RbGeP (space group R3m) | HSE06+D3 | calculated energy gap 1.24 eV
KRaUO$_4$ (space group I4mm) | r2SCAN+U | calculated energy gap 2.38 eV
rocksalt calcium oxide (space group Fm-3m) | GW (G0W0@r2SCAN) | calculated energy gap 6.08 eV; vs measured: band gap 6.9 eV (direct, optical)
alpha-lanthanum metaborate | HSE06 | calculated energy gap 7.40 eV